DFT results

Au$_{4}$HfSn$_{4}$Zr$_{2}$ in I$\bar{4}$2m, No. 121 | r2SCAN meta-GGA | energy above the hull (EAH) 0.0 meV atom⁻¹ | cohesion energy 4.53 eV per atom | theoretical density 10.12 g/cm³ | ΔE$_{f}$ with SOC -0.525 eV per atom
CuC$_{4}$N$_{2}$H$_{4}$Cl$_{2}$ in C2/m, No. 12, P = 6 GPa | vdW-DF2 | lowest optical phonon frequency at Γ (imaginary shown as negative) 112.2 cm-1
Au$_{2}$Pd$_{2}$Ti in P2$_{1}$/m, No. 11 | r2SCAN meta-GGA | Drude plasma energy ħΩ_p 3.26 eV | RMS Fermi velocity 3.38 ×10⁵ m/s | ρλ 16.7 ×10⁻¹⁶ Ω m² | minimum unscreened plasma frequency 2.70 eV | Drude plasma energy (maximum over directions) 3.96 eV | ρλ product along the best axis 12.0 ×10⁻¹⁶ Ω m²
IKNiO$_{6}$ in P312, No. 149 | r2SCAN meta-GGA | K-projected mean phonon frequency 125 cm-1 | Ni-projected mean phonon frequency 363 cm-1 | I-projected mean phonon frequency 263 cm-1 | O-projected mean phonon frequency 476 cm-1
CsF$_{3}$Ta in Pm$\bar{3}$m, No. 221 | r2SCAN meta-GGA | ΔE$_{f}$ -2.02 eV per atom
AgCrHfS$_{4}$ in Cm, No. 8 | r2SCAN and PBEsol+U | frequency ω of the strongest infrared-active mode 207 cm-1 | maximum IR mode intensity 609 km/mol | total infrared intensity 2868 km/mol | largest ω$_{LO}$ among the polar modes 360 cm-1
AgTi$_{7}$ in Fm$\bar{3}$m, No. 225 | N12 | volume 16.7 Å3/atom
Ca$_{3}$MgO$_{16}$Te$_{4}$ in C2, No. 5 | DFT (PBEsol) | ΔE$_{f}$ -1.82 eV per atom
Lu$_{2}$S$_{2}$Te in Immm, No. 71 | SG4 (remark: doubtful: it includes the strain energy of another functional's geometry) | ΔE$_{f}$ -1.72 eV per atom
BaCu$_{2}$Sb$_{2}$Sr in P$\bar{3}$m1, No. 164 | r2SCAN+rVV10 | electric field gradient (EFG) V$_{zz}$ at antimony nuclei -7.80 ×10²¹ V/m² | asymmetry parameter of the electric field gradient at Sb 0.00 | magnitude of the Sb quadrupole coupling constant 102 MHz | highest nuclear quadrupole resonance frequency of antimony 30.7 MHz
zircon-type AsO$_{4}$Tb | r2SCAN meta-GGA | constant-volume specific heat capacity at 298 K 0.370 kJ/(kg K)
Sc$_{5}$Sn in Cmmm, No. 65 | r2SCAN meta-GGA | ε$_{2}$ at 3 eV excluding the intraband (Drude) term 9.7 | ε$_{2}$ at 5 eV excluding the intraband (Drude) term 7.8